DFT results

crystal & symmetry & functional & remark & V$_2$O$_5$–Nb$_2$O$_5$ mixing energy (Pmmn endmembers as reference) [meV atom⁻¹] \\
\hline
Nb$_3$VO$_{10}$ & Pm, no. 6 & r²SCAN+D3(BJ) & doubtful: the cell and its end members may not have kept one structure & 14.34 \\